Computed values

crystal & symmetry & case & method & remark & result \\
\hline
rhombohedral LiHgN & R3m, #160 & - & PET-OMat-S (machine-learned potential) & - & lowest Γ-point phonon frequency excluding acoustic modes (imaginary reported as negative) 19.91 1/cm \\
trigonal PdPtSb2 & P-3m1, #164 & (10-10) slab, 3.6 Å slab & GGA-PBEsol & - & E_vac − EF 5.07 eV \\
I41/amd MoB(001)/F-43m InSb(110) & - & - & r2SCAN+rVV10 & this method failed a lab check: work of separation & work of separation W_sep 1.30 J/m² \\
tetragonal BaGaAlTe4 & P4/nbm, #125 & - & r²SCAN & - & cell volume per atom 35.9 Å3/atom \\
Zn2AuInTe4 & I-4 & (103) surface & r²SCAN & - & specific surface energy 0.33 J/m² \\
tetragonal Sr3AlO4F & I4/mcm, #140 & - & r²SCAN & - & E_above_hull 0.0 meV/atom; E_coh 5.71 eV atom⁻¹; ρ 4.86 g cm⁻³ \\
tetragonal SrAu9Zn2 & I41/amd, #141 & - & r²SCAN & - & unscreened free-carrier plasma energy ħω_p 4.63 eV; lowest of the three principal unscreened plasma energies 4.38 eV; LSPR quality factor −ε′/ε″ (λ = 633 nm) 2.3; absorptance averaged over the solar spectrum in the opaque limit 22 %; T_vis of a 10 nm film 45 %; spectral width of the hyperbolic regime 0.00 eV \\
C10H10N8Ni & P-1 & - & r2SCAN+rVV10 & - & H 1s electron count per atom (filled states) 0.7; centre of gravity of the occupied H 1s states with respect to the top of the valence band -6.84 eV \\